Calculations on a missing Se atom (v_{Se}) in hexagonal W₃MoSe₈ in P6̄m2 (2h site at (1/3, 2/3, 0.44), under growth conditions most favorable to the defect) with r2SCAN+rVV10 with HSE06 band edges yield a formation energy with Fermi level at valence band top (charge 0) of 2.16 eV, a formation energy with Fermi level at valence band top (charge -1) of 3.04 eV and a formation energy with Fermi level at valence band top (charge -2) of 4.61 eV.
Calculations on chalcopyrite silver aluminum telluride (carriers: electrons) with a model fitted to full electron-phonon transport (PBEsol, on bands fitted to HSE06's, with spin-orbit coupling) yield a best power factor with electrons, as a mean over directions, by a model fitted to full matrix elements of 10 μW/(cm K²).
With r2SCAN+rVV10, we obtain for tetragonal germanium diselenide (GeSe₂) in P4₂/nmc a shear modulus of 16 GPa and a Young's modulus of 40 GPa. In the lab, GeSe2 (amorphous) shows a shear modulus of 10 GPa and a Young's modulus of 27.5 GPa.
Calculations on monoclinic Na₃BiO₄ in P2/c with r2SCAN meta-GGA yield an elastic constant (C46) of -9.3 GPa.